First-principles data

In2AlGaN4 in Cm
functional: MS2
remark: doubtful: the cell isn't fully relaxed
unit-cell volume (16 atoms): 208.6 Å³

R-niobium(V) oxide
functional: DFT (LDA)
unit-cell volume: 195.6 Å³
number of atoms in the cell: 14

ZrTiNi6 in P63/mmc
functional: DFT-r2SCAN
unit-cell volume (16 atoms): 193.8 Å³
volume per atom: 12.11 Å³

GaIn$_4$As$_5$ in Imm2, no. 44
functional: DFT-r2SCAN
unit-cell volume: 545.5 Å³
number of formula units Z: 2

Ti$_4$RuCu in P4/mmm, no. 123
functional: DFT (LDA)
unit-cell volume (Z = 1): 86.56 Å³

EuAgGa3 in I4mm
functional: SCAN+rVV10
remark: not the ground state
unit-cell volume (10 atoms): 198.5 Å³

Al$_6$P$_5$As in R3, no. 146
functional: GFN1-xTB (tight binding)
unit-cell volume (hexagonal axes, 36 atoms): 771.9 Å³
volume per atom: 21.44 Å³

CoRh$_3$Fe$_2$Ga$_2$ in Fmmm, no. 69
functional: DFT-r2SCAN
unit-cell volume (Z = 4): 418.6 Å³

K$_4$CdP$_2$ in R$\bar{3}$m, no. 166
functional: r2SCAN+rVV10
unit-cell volume (hexagonal axes, 21 atoms): 742.9 Å³

Na$_3$LiCl$_4$ in Pm$\bar{3}$m, no. 221
functional: PET-OMat-S (machine-learned potential)
unit-cell volume: 174.6 Å³
number of formula units Z: 1

Cd$_5$HgSe$_4$Te$_2$ in P3m1, no. 156
functional: DFT-r2SCAN
unit-cell volume: 372.3 Å³
number of atoms in the cell: 12
volume per atom: 31.03 Å³

Zr5TiSi4 in P4/m
functional: DFT-r2SCAN
unit-cell volume: 182.1 Å³
number of atoms in the cell: 10

Zr$_5$Ru$_3$ in P4/mmm, no. 123
functional: DFT (LDA)
unit-cell volume (Z = 1): 141.5 Å³
volume per atom: 17.68 Å³

TaNbMo$_4$ in Cmmm, no. 65
functional: DFT-r2SCAN
unit-cell volume: 196.0 Å³
number of formula units Z: 2

Ba$_2$Y$_2$Ag$_2$S$_2$TeSe$_3$ in Cm, no. 8
functional: DFT-PBEsol
unit-cell volume: 614.0 Å³
number of formula units Z: 2

xenon in P6$_3$/mmc, no. 194
functional: vdW-DF3-opt2
unit-cell volume: 113.8 Å³
number of atoms in the cell: 2